Computed values

Within r2SCAN, trigonal Sc2ZrZn3 (P-3m1, trigonal) is found to have a modulus of elasticity in shear of 47.4 GPa, a Young modulus of 121 GPa, a transverse contraction ratio of 0.28, a theoretical density of 5.67 g/cm3, a bulk modulus of 90.6 GPa and a universal anisotropy index A^U of 2.3.

Within PBEsol, Au substituting for Cu (site 1 of 2) in SrCu3 (R-3m) (1 in 24) is found to have an electronic density of states near the Fermi level (within about 0.4 eV) of 0.401 states/eV per atom.